DFT results

Crystal  Space group  System  Theory  Dopant acceptor level above the valence-band top [eV]  Defect's deepest level, from the nearer band edge [eV]
Ba2GaSbO6  Fm-3m  K_Ba center  r²SCAN, against HSE06's band edges  0.51  0.51